{"formula": "Tl2AgScCl6", "sg": "I4/m", "xc": "r2SCAN+rVV10", "volume [Å³ per atom]": 26.1}
{"formula": "ZnMn2O6", "sg": "P-31m", "case": "T = 300 K", "xc": "r2SCAN+U", "median speed (heat carriers along the worst direction) [km/s]": 1.9, "median lifetime (heat carriers along the worst direction) [ps]": 4.8}
{"formula": "BeAu2SiSe4", "sg": "I-4", "xc": "DFT-r2SCAN", "formation energy [eV per atom]": -0.31}
{"formula": "VGe", "sg": "P213", "xc": "DFT-PBEsol", "lowest optical phonon at the zone centre (negative if imaginary) [cm⁻¹]": 123.0}